First-principles data

## Si: silicon with 2 C, 1 N and 1 H added, and 1 Si removed, structure b7dbc2
PBEsol results
energy from the start: -3.88 eV